Calculations on a Be interstitial defect in CsCl-type MnNi with r2SCAN meta-GGA yield an interstitial beryllium binding energy of -2.92 eV, a ΔV_rel(Be_i) of 11.3 Å^3 and a net spin moment change of the simulation cell after inserting one beryllium atom of -4.2 Bohr magnetons.